{"formula": "Pd2AuGa", "sg": "Fmmm", "xc": "DFT (r2SCAN)", "lightness (L*)": 83, "a*": 0.00, "b* (CIELAB color)": 4, "chroma in the CIE L*a*b* colour space": 4}